[r2SCAN+rVV10] HfWTe3S in Cm: mean distance from Te to its 3 nearest neighbours = 2.846 Å, mean distance from S to its 3 nearest neighbours = 2.427 Å